Calculated properties

tetragonal Ag<sub>2</sub>BeSiSe<sub>4</sub> in I-4, donors: 10, acceptors: 10, bias: 0.3 by HSE06 with spin-orbit coupling, on the junction's k-mesh -> calculated band gap of the junction's crystal, with spin-orbit coupling 2.39 eV